First-principles data

Crystal  Symmetry  Method  Unit-cell volume (14 atoms) [Å³]  Volume per atom [Å³]
AgAl5Te8  P-42m  r2SCAN+rVV10  436.4  31.17